Simulation summary

We ran DFT-PBEsol on Hf3 N6 Ti2 W1 (Pm) and found that its cell volume V is 125.5 Å³ and its number of atoms in the cell is 12. When TiTaNbC3 (P-3m1) is calculated with DFT (r2SCAN), the cell volume V (12 atoms) is 130.2 Å³ and the volume per atom is 10.85 Å³. When Hf2 N2 S1 (P-3m1) is calculated with DFT-PBE, the cell volume V (5 atoms) is 72.46 Å³. We ran hybrid DFT (HSE06) on AsP3 (R3) and found that its cell volume V (hexagonal axes, Z = 3) is 244.3 Å³. When Bi1 Na3 Sb2 Sr3 (P-62m) is calculated with hybrid DFT (HSE06), the cell volume V is 291.5 Å³ and the number of atoms in the cell is 9. We ran DFT (r2SCAN) on Ti3Mn (Fm-3m) and found that its cell volume V is 264.2 Å³ and its number of atoms in the cell is 16. When Mg3 S4 Zn1 (R-3m) is calculated with PBEsol+D3(BJ), the cell volume V (hexagonal axes) is 399.0 Å³ and the number of formula units Z is 3. When Ag1 Cl2 Cu1 (R3m) is calculated with DFT-PBEsol, the cell volume V (hexagonal axes) is 260.6 Å³ and the number of formula units Z is 3. We ran DFT-PBEsol on Ir1 Mn1 Ru1 Ti1 (P4_2/mmc) and found that its cell volume V (8 atoms) is 109.7 Å³ and its volume per atom is 13.71 Å³. When Al2 Rh1 Ru2 Ti1 (Cmmm) is calculated with vdW-DF3-opt2, the cell volume V (12 atoms) is 164.9 Å³. When Br2 Cl8 Pd5 (C2/m) is calculated with r²SCAN+rVV10, the cell volume V is 678.0 Å³ and the number of formula units Z is 2. When cesium tellurate (Pnma) is calculated with r²SCAN+rVV10, the cell volume V (28 atoms) is 642.0 Å³. We ran DFT (r2SCAN) on La1 Pt8 (I4/mmm) and found that its cell volume V is 302.9 Å³ and its number of atoms in the cell is 18. We ran hybrid DFT (HSE06) on Ge1 K2 Na2 O4 (C2/m) and found that its cell volume V is 261.5 Å³ and its number of atoms in the cell is 18. When Nb3AlN4 (Pm-3m) is calculated with MACE-MPA-0 (machine-learned potential), the cell volume V (Z = 1) is 85.55 Å³. When GeSi3O8 (P-4) is calculated with DFT-PBEsol, the cell volume V is 182.2 Å³ and the number of formula units Z is 1.